Within hybrid DFT (HSE06), ordered Zn$_{0.5}$Hg$_{0.5}$S$_{0.25}$Se$_{0.75}$ (P3m1, no. 156) is found to have a cell volume V of 202.9 Å³, a number of atoms in the cell of 8 and a volume per atom of 25.36 Å³. MgCo2P2 (I4/mmm) was studied in DFT (r2SCAN), where its cell volume V equals 127.1 Å³ and its number of atoms in the cell equals 10. Mn$_{2}$Ni$_{2}$Pt$_{3}$ (R3m, no. 160) was studied in DFT (PBEsol), where its cell volume V (hexagonal axes) equals 280.7 Å³ and its number of formula units Z equals 3. Within DFT (r2SCAN), BPN2 (Pmn21) is found to have a cell volume V of 73.44 Å³ and a number of atoms in the cell of 8.